crystal & space group & case & theory & transition level ε(+/2+) measured from the VBM [eV] & transition level ε(+/2+) measured down from the CBM [eV] & transition level ε(0/+) measured from the VBM [eV] & transition level ε(0/+) measured down from the CBM [eV] \\
\hline
4H-CSi & P63mc & molybdenum substituting for silicon (MoSi), site 2a at 0 0 0 & r2SCAN with HSE06 band edges & 0.81 & 2.33 & 1.37 & 1.77 \\